When cubic Co7Ag (space group Fm-3m) is calculated with PBEsol+DMFT, the Sommerfeld parameter γ is 243.84 mJ/(mol K²).
When a (100) film of CaPdNiP2 (about 8 Å thick, with Sr for the outermost Ca) is calculated with PBEsol+DMFT, the Sommerfeld parameter γ is 6.040 mJ/(mol K²).
We ran PBEsol+DMFT on trigonal PdHgS2 (space group P3m1) and found that its Sommerfeld parameter γ is 3.592 mJ/(mol K²).
We ran PBEsol+DMFT on the (100) facet of D022 WNi3 (thickness t = 3.5 Å) and found that its Sommerfeld parameter γ is 17.048 mJ/(mol K²).
When monoclinic PdTeI2 (space group P2_1/m) (shear strain of +0.75% between the [100] and [010] directions) is calculated with PBEsol+DMFT, the Sommerfeld parameter γ is 0.632 mJ/(mol K²).
We ran PBEsol+DMFT on tetragonal Fe2AgAl3 (space group P4/mmm) and found that its Sommerfeld parameter γ is 26.280 mJ/(mol K²).
When rhombohedral NiB4 (space group R-3m) ((0001) plane strained biaxially by -1.6%) is calculated with PBEsol+DMFT, the Sommerfeld parameter γ is 1.800 mJ/(mol K²).
When tetragonal HfZrMoGa (space group P4mm) is calculated with PBEsol+DMFT, the Sommerfeld parameter γ is 5.956 mJ/(mol K²).